Computed values

PET-OMat-S (machine-learned potential) run on HfTi4C2N3 [R3m, no. 160] finished: unit cell volume (hexagonal axes) = 309.8 Å³, number of formula units Z = 3